Within r²SCAN+rVV10, Hg2NbS2 (space group Cmc2_1) is found to have a unit cell volume of 441.8 Å³ and a number of formula units Z of 4.
La2Br3I3 (space group P-6) was studied in DFT (PBE), where its volume of the conventional unit cell equals 290.6 Å³, its number of formula units Z equals 1 and its volume per atom equals 36.32 Å³.
Within GAM, Sr3Ca3SnSi2 (space group P-62c) is found to have a conventional cell volume of 596.4 Å³ and a number of atoms in the cell of 18.
UCo2Ge2 (space group I4/mmm) was studied in r2SCAN meta-GGA, where its volume of the unit cell (10 atoms) equals 160.2 Å³.
HfPd4Zn5 (space group P4/mmm) was studied in PET-MAD-S 1.6 (machine-learned potential), where its cell volume (Z = 1) equals 146.2 Å³ and its volume per atom equals 14.62 Å³.
CdZnSe2 (space group P3m1) was studied in WC, where its unit cell volume (4 atoms) equals 100.4 Å³.
Within r2SCAN meta-GGA, Pd2PtCu5 (space group I4/mmm) is found to have a unit-cell volume of 206.1 Å³ and a number of formula units Z of 2.
Within r²SCAN+rVV10, Na3AlTe3 (space group Cmc2_1) is found to have a unit cell volume (28 atoms) of 905.2 Å³.
Within DFT (PBEsol), Ti3RhCo2 (space group P4/mmm) is found to have a unit cell volume (Z = 1) of 79.54 Å³.
Within DFT (PBEsol), Ni5In (space group P-62m) is found to have a cell volume (6 atoms) of 70.89 Å³.
Hg3S2Se (space group C2) was studied in PBE+D3, where its unit cell volume (Z = 2) equals 298.0 Å³ and its volume per atom equals 24.83 Å³.
Y2Ga2Ge2N (space group I4/mmm) was studied in DFT (PBEsol), where its unit cell volume equals 257.1 Å³ and its number of formula units Z equals 2.